First-principles data

Sc5Ni2Pd (I4/mcm, #140) by r2SCAN meta-GGA => number of 3d electrons per scandium atom in filled states 1.8, occupied Sc 3d band centre relative to E_F -1.80 eV, number of 3d electrons per nickel atom in filled states 8.9, occupied Ni 3d band centre relative to E_F -2.36 eV, number of 4d electrons per palladium atom in filled states 9.3, occupied Pd 4d band centre relative to E_F -3.59 eV
PbCN2 (Pnma, #62) by r2SCAN+rVV10 => number of 6s electrons per lead atom in filled states 1.8, occupied Pb 6s band center relative to the valence band maximum -6.30 eV, number of 6p electrons per lead atom in filled states 1.1, occupied Pb 6p band center relative to the valence band maximum -3.97 eV, number of 2p electrons per carbon atom in filled states 1.9, occupied C 2p band center relative to the valence band maximum -4.98 eV
CuVO(SeO3)2 (P21/c, #14) by r2SCAN+rVV10 => number of 3d electrons per copper atom in filled states 9.2, occupied Cu 3d band center relative to the valence band maximum -2.74 eV, number of 3d electrons per vanadium atom in filled states 3.0, occupied V 3d band center relative to the valence band maximum -3.50 eV, number of 4p electrons per selenium atom in filled states 2.0, occupied Se 4p band center relative to the valence band maximum -6.49 eV
Co5(TeO3)4Br2 (C2/c) by r2SCAN+U+rVV10 => number of 3d electrons per cobalt atom in filled states 7.2, occupied Co 3d band center relative to the valence band maximum -2.69 eV, number of 5s electrons per tellurium atom in filled states 1.4, occupied Te 5s band center relative to the valence band maximum -8.75 eV, number of 5p electrons per tellurium atom in filled states 1.9, occupied Te 5p band center relative to the valence band maximum -4.67 eV
Cu2Sb2Se5 (C2/m, #12) by r2SCAN+rVV10 => number of 3d electrons per copper atom in filled states 9.6, occupied Cu 3d band centre relative to E_F -2.54 eV, number of 5s electrons per antimony atom in filled states 1.8, occupied Sb 5s band centre relative to E_F -8.79 eV, number of 5p electrons per antimony atom in filled states 2.6, number of 4p electrons per selenium atom in filled states 4.5